Q: What does r2SCAN give for LaAl12O19 (P63/mmc)?
A: The formation energy is -3.3 eV/atom.

Task: estimate the r2SCAN result for Y2InGe2 (Cmmm).
Answer: states at the Fermi level per eV per atom of its element (Y 4d) 0.44, states at the Fermi level per eV per atom of its element (In 5s) 0.10, states at the Fermi level per eV per atom of its element (In 5p) 0.31, states at the Fermi level per eV per atom of its element (Ge 4s) 0.037 and states at the Fermi level per eV per atom of its element (Ge 4p) 0.17

Task: estimate the r2SCAN result for a neutral Ge-site vacancy in SrCaGe (Pnma) (in the germanium-rich limit).
Answer: unrelaxed formation energy 3.59 eV

Task: estimate the MACE-MPA-0 (machine-learned potential) result for DyHgPb (F-43m) (remark: without LO-TO splitting).
Answer: highest zone-center phonon frequency 101 cm-1

Task: estimate the r2SCAN result for CsHg(NO3)Cl2 (P63/mmc).
Answer: field gradient Vzz (Cs) 8.09 ×10²¹ V/m², field gradient's asymmetry (Cs) 0.00, quadrupole coupling size (Cs) 0.671 MHz, highest NQR line (Cs) 0.144 MHz and field gradient's asymmetry (N) 0.00

Task: estimate the r2SCAN+U result for HfTaVO6 (P42nm).
Answer: mean electron effective mass 5.40 m_e

Task: estimate the r2SCAN result for LaMg2Ag2In2 (R-3m).
Answer: colour CIELAB (L*) 77, colour CIELAB (a*) -2, colour CIELAB (b*) 2 and colour CIELAB (C*) 2

Q: What does HSE06 give for MgZn4Se2Te3 (R3m) (cell parameters taken from MgCd4Se2Te3)?
A: The theoretical smallest direct gap is 1.019 eV.

Q: What does r2SCAN give for La3Au4Zn7 (C2/m)?
A: The bulk modulus is 87 GPa.

Q: What does r2SCAN with spin–orbit coupling give for monoclinic Cu2GeS3 (remark: The undoped crystal's own electrons and holes change the coefficient by 10 μV/K or more up to 10¹⁹ per cm³ at 600 K and up to 10¹⁹ at 900 K, and the second set's often at heavier doping and lower temperature too. Those values, of which some even have their sign reversed, hang on the gap, and on giving electrons and holes the same relaxation time. r2SCAN usually makes a gap too narrow. HSE06 gives these bands a gap of 1.20 eV)?
A: The undoped conductivity over relaxation time (third, 300 K) is 0.00035 ×10¹⁸ per Ω m s, the undoped conductivity over relaxation time (third, 600 K) is 0.063 ×10¹⁸ per Ω m s and the undoped conductivity over relaxation time (third, 900 K) is 0.41 ×10¹⁸ per Ω m s.

Q: What does HSE06 give for a Na-on-Zn substitution in zinc-blende ZnS (F-43m)?
A: The net spin moment (charge -1) is 0 μB.

Task: estimate the r2SCAN+rVV10 result for the cubic CdTe (1 1 0) surface (outermost layer CdTe, subsurface CdTe).
Answer: surface energy 0.4 J/m2

Q: What does r2SCAN give for LiSmP4O12 (C2/c)?
A: The rms displacement along one axis at 0 K (Li) is 0.083 Å, the rms displacement along one axis at 0 K (Sm) is 0.032 Å, the rms displacement along one axis at 0 K (P) is 0.041 Å and the rms displacement along one axis at 0 K (O) is 0.059 Å.

Task: estimate the r2SCAN result for V2WPt8 (C2/m).
Answer: bulk modulus 261 GPa

Task: estimate the r2SCAN with HSE06 band edges result for a Mg-on-Y substitution in Y2ZnS4 (Pnma) (4a site (0, 0, 0), most favorable growth conditions for the defect).
Answer: formation energy with Fermi level in mid gap 0.16 eV

Task: estimate the r2SCAN+rVV10 result for Bi2CuInSe5 (Cmc21).
Answer: electron mass (along a) 0.13 m_e, electron mass (along b) 0.24 m_e and electron mass (along c) 0.31 m_e

Task: estimate the r2SCAN result for Y2NiSn3 (Cm).
Answer: states at the Fermi level 0.65 per eV per atom

Q: What does r2SCAN with spin–orbit coupling give for electrons as charge carriers in arsenopyrite (FeAsS) (remark: The undoped crystal's own electrons and holes change the coefficient by 10 μV/K or more up to 10¹⁸ per cm³ at 600 K and up to 10¹⁹ at 900 K, and the second set's often at heavier doping and lower temperature too. Those values hang on the gap, and on giving electrons and holes the same relaxation time. r2SCAN usually makes a gap too narrow)?
A: The Seebeck coefficient at 300 K (doping 1e+18 per cm³) is -631 μV/K, the Seebeck coefficient at 300 K (doping 1e+19 per cm³) is -433 μV/K, the Seebeck coefficient at 300 K (doping 1e+20 per cm³) is -243 μV/K and the Seebeck coefficient at 300 K (doping 1e+21 per cm³) is -106 μV/K.

Task: estimate the r2SCAN result for CoRuGa2 (P4/mmm).
Answer: bulk modulus 194 GPa

Task: estimate the r2SCAN result for Nb14RhPt (Cmmm).
Answer: nearest neighbours (Nb–Rh) 2.76 Å, nearest neighbours (Nb–Nb) 2.77 Å and nearest neighbours (Nb–Pt) 2.79 Å

Q: What does r2SCAN give for B19 TiAu (Pmma) (at T = 300 K) (remark: metallic, and in good metals electrons carry most of the heat; the lattice part leaves out scattering by electrons, so may be too high)?
A: The lattice thermal conductivity is 5.5 W/(m K), the isotopically pure lattice thermal conductivity is 5.6 W/(m K), the lattice thermal conductivity in 100 nm grains is 3.8 W/(m K), the lattice thermal diffusivity is 2.4 mm²/s, the isochoric heat capacity is 2.35 MJ/(m³ K) and the heat capacity weighted anharmonic linewidth percent of frequency is 1.5.

Task: estimate the PBEsol result for TaNi5 (Cmmm).
Answer: density 11.52 g/cm³, mean distance to the nearest neighbour 2.487 Å, lattice constant a 3.589 Å, lattice constant b 10.58 Å, lattice constant c 3.602 Å and mean distance from the Ta site to its 12 nearest neighbours 2.538 Å

Task: estimate the PET-OMAD-S (machine-learned potential) result for LiInGa4Se8 (P-42m).
Answer: volume 25 Å³/atom

Task: estimate the DD-RSH-CAM result for Ta on Zn's site in Zn2TaN3 (Cmc21).
Answer: transition level above valence band (+3/+2) 2.36 eV, transition level below conduction band (+3/+2) 1.69 eV, transition level above valence band (+2/+1) 2.40 eV, transition level below conduction band (+2/+1) 1.65 eV, transition level above valence band (+1/0) 3.44 eV and transition level below conduction band (+1/0) 0.61 eV